DFT (r2SCAN) gives BiZrMg (P4/nmm) a volume per atom of 24 Å³ per atom.
DFT (r2SCAN) predicts that Pt12CoFe3 (P4/mmm) has a volume per atom of 15 Å³ per atom.
r2SCAN+rVV10 gives AlZnSr3 (Cmcm) a volume per atom of 35 Å³ per atom.
DFT-PBEsol gives YLa2 (I4/mmm) a volume per atom of 33 Å³ per atom.